Calculated properties

1. AgCuHgSnS4 (I-4): r²SCAN position of the reflectivity dip 500 nm, reflectivity at the dip wavelength 22 %
2. Pd3Sn2S2 (I213): r²SCAN position of the reflectivity dip 530 nm, reflectivity at the dip wavelength 41 %
3. Ba4AgBi3O12 (Im-3m): r²SCAN position of the reflectivity dip 700 nm, reflectivity at the dip wavelength 16 %
4. LaCu2GaP (I4mm): r²SCAN position of the reflectivity dip 680 nm, reflectivity at the dip wavelength 45 %
5. Hf4NbSn3 (I4/mcm): r²SCAN position of the reflectivity dip 560 nm, reflectivity at the dip wavelength 42 %
6. Tm4Rh7Ge6 (Im-3m): r²SCAN position of the reflectivity dip 440 nm, reflectivity at the dip wavelength 44 %
7. ZrCu4Zn5 (P4/mmm): r²SCAN position of the reflectivity dip 430 nm, reflectivity at the dip wavelength 43 %
8. Y8As3NSe4 (R-3m): r²SCAN position of the reflectivity dip 630 nm, reflectivity at the dip wavelength 12 %
9. MgRhAgIn (F-43m): r²SCAN position of the reflectivity dip 470 nm, reflectivity at the dip wavelength 31 %
10. TiFeCuGa (F-43m): r²SCAN position of the reflectivity dip 620 nm, reflectivity at the dip wavelength 44 %
11. ScNi2In2 (P-3m1): r²SCAN position of the reflectivity dip 520 nm, reflectivity at the dip wavelength 43 %
12. HfGeTe (P4/nmm): r2SCAN+rVV10 position of the reflectivity dip 720 nm, reflectivity at the dip wavelength 32 %
13. NbVCrRu (P4mm): r²SCAN position of the reflectivity dip 460 nm, reflectivity at the dip wavelength 57 %
14. La2Pt3Ga (Fmmm): r²SCAN position of the reflectivity dip 500 nm, reflectivity at the dip wavelength 43 %
15. ScMg14Zr (P4/mmm): r²SCAN position of the reflectivity dip 490 nm, reflectivity at the dip wavelength 67 %
16. CaCoSi2 (Cmcm): r²SCAN position of the reflectivity dip 480 nm, reflectivity at the dip wavelength 37 %
17. ScO (Pmmn): r²SCAN position of the reflectivity dip 400 nm, reflectivity at the dip wavelength 13 %
18. SrNb4O6 (P4/mmm): r²SCAN position of the reflectivity dip 740 nm, reflectivity at the dip wavelength 40 %
19. Fe2VGe (Fm-3m): r²SCAN position of the reflectivity dip 660 nm, reflectivity at the dip wavelength 54 %
20. Ru2Si (C2/m): r²SCAN position of the reflectivity dip 700 nm, reflectivity at the dip wavelength 58 %
21. Sc2NiAg (Fm-3m): r²SCAN position of the reflectivity dip 420 nm, reflectivity at the dip wavelength 34 %
22. La2Cu3InAl4 (P-4m2): r²SCAN position of the reflectivity dip 700 nm, reflectivity at the dip wavelength 49 %
23. Y4Pd12Al (Im-3m): r²SCAN position of the reflectivity dip 650 nm, reflectivity at the dip wavelength 54 %
24. Ti4Ir3Zn (Fmmm): r²SCAN position of the reflectivity dip 450 nm, reflectivity at the dip wavelength 47 %